First-principles data

- Cu2AuNbTe4 (P-42m), carriers: holes: PBEsol, with HSE06's band energies μh (best axis, full matrix elements) 860 cm² V⁻¹ s⁻¹, hole mobility perpendicular to the c axis in a tetragonal, trigonal or hexagonal crystal 690 cm² V⁻¹ s⁻¹, μh along c (tetragonal, trigonal or hexagonal) 860 cm² V⁻¹ s⁻¹, hole mobility weighted by the density-of-states effective mass to the power 3/2 160 cm² V⁻¹ s⁻¹, momentum scattering time of holes 170 fs, thermopower magnitude at a hole density of 10¹⁸ cm⁻³ from the same model 350 uV/K